Simulation summary

Calculations on orthorhombic Bi3Li5Mg2 (space group Imm2) with HSE06 yield a unit cell volume of 458.2 Å³ and a number of formula units Z of 2.

Calculations on cubic C4Nb3Ta (space group Pm-3m) with r2SCAN+rVV10 yield a unit cell volume of 89.28 Å³ and a number of formula units Z of 1.

With PBEsol, we obtain for rock salt OZn a cell volume (Z = 4) of 77.59 Å³.

With PBEsol, we obtain for orthorhombic CuNb4Rh (space group Cmmm) a cell volume (Z = 2) of 193.7 Å³.

Calculations on Ba4Ir4Ga2SiGe (space group I4mm) with HSE06 yield a unit cell volume of 652.5 Å³, a number of formula units Z of 2 and a volume per atom of 27.19 Å³.

With SevenNet-0 (machine-learned potential), we obtain for hexagonal C2HfSi (space group P63mc) a cell volume (8 atoms) of 104.1 Å³ and a volume per atom of 13.01 Å³.

With PBEsol, we obtain for AgMnTe2 (space group R3m) (remark: not the ground state) a unit cell volume (hexagonal axes, 12 atoms) of 304.2 Å³.

Calculations on Ga4CN2O (space group I-42m) with HSE12s yield a volume of the unit cell of 186.0 Å³, a number of atoms in the cell of 16 and a volume per atom of 11.63 Å³.

With GFN1-xTB (tight binding), we obtain for orthorhombic Ag2Cl4CuLi (space group Fmm2) a unit-cell volume (Z = 4) of 734.4 Å³.

With r2SCAN+rVV10, we obtain for cubic Cs4GePb3 (space group P-43n) a conventional cell volume (Z = 8) of 2980 Å³ and a volume per atom of 46.56 Å³.

With PBEsol, we obtain for PdCuIn4 (space group P4/mmm) a volume of the unit cell of 125.5 Å³, a number of formula units Z of 1 and a volume per atom of 20.92 Å³.

Calculations on cubic RbBH4 (space group F-43m) with revTPSS yield a unit cell volume (Z = 4) of 339.4 Å³ and a volume per atom of 14.14 Å³.

With PBEsol, we obtain for orthorhombic As2K3Na6O12Sb (space group I222) a unit cell volume of 746.2 Å³, a number of atoms in the cell of 48 and a volume per atom of 15.55 Å³.

With r2SCAN+SOC, we obtain for tetragonal AgCu2Se4V (space group P-42m) a unit cell volume (8 atoms) of 191.6 Å³ and a volume per atom of 23.95 Å³.

With r²SCAN, we obtain for monoclinic CaNp4O12 (space group C2/m) a unit cell volume (34 atoms) of 552.8 Å³.

With PBEsol, we obtain for monoclinic AlAs8Bi2Ga5In4 (space group C2) a cell volume V of 1066 Å³ and a number of atoms in the cell of 40.

Calculations on cubic BaFeLuO6Sr (space group F-43m) with PBEsol yield a unit-cell volume of 513.2 Å³ and a number of formula units Z of 4.

Calculations on orthorhombic Ba2Rh3Sn5 (space group Ibam) with r²SCAN yield a conventional cell volume (40 atoms) of 977.2 Å³.

Calculations on alpha-LiMgP with r²SCAN yield a unit cell volume of 214.8 Å³ and a number of atoms in the cell of 12.

Calculations on beta-cristobalite O2Si (space group I-42d) with PBEsol yield a unit-cell volume (12 atoms) of 181.9 Å³ and a volume per atom of 15.16 Å³.

Calculations on tetragonal Nb4Pd5Sn5 (space group I-4) with r²SCAN yield a cell volume (28 atoms) of 596.4 Å³.

With PBEsol, we obtain for Pb3SnSTe3 (space group R3m) a volume of the unit cell (hexagonal axes) of 737.9 Å³ and a number of atoms in the cell of 24.

Calculations on AlB2-type ScB2 (space group P6/mmm) with PBEsol yield a unit cell volume (Z = 1) of 29.49 Å³.

With PBEsol, we obtain for tetragonal O4TiV (space group I-4m2) a volume of the conventional unit cell of 131.4 Å³ and a number of formula units Z of 2.

Calculations on VPd5Se (space group P4/mmm) with r²SCAN yield a cell volume V (Z = 1) of 111.8 Å³.

With PET-OMAD-S (machine-learned potential), we obtain for rhombohedral AlInS3 (space group R3c) a unit cell volume (hexagonal axes) of 578.1 Å³ and a number of atoms in the cell of 30.

Calculations on GeBiSe3 (space group R-3) with r2SCAN+D3(BJ) yield a volume of the conventional unit cell (hexagonal axes, 30 atoms) of 834.7 Å³ and a volume per atom of 27.82 Å³.

With PBEsol, we obtain for AlGaHfMoO8 (space group Cm) a unit cell volume of 293.0 Å³ and a number of atoms in the cell of 24.

Calculations on GdLu3S6 (space group P21/m) with r2SCAN+rVV10 yield a unit-cell volume (20 atoms) of 438.2 Å³.

With r²SCAN, we obtain for hexagonal Fe3Mn3P2Si (space group P-6) a volume of the conventional unit cell of 104.3 Å³, a number of formula units Z of 1 and a volume per atom of 11.59 Å³.

Calculations on trigonal C3Si5 (space group P3m1) with MEAM (force field) yield a volume of the unit cell (Z = 1) of 101.1 Å³.

With r²SCAN, we obtain for BaCa2Ag2Ga2 (space group R-3m) a unit cell volume (hexagonal axes) of 599.0 Å³ and a number of atoms in the cell of 21.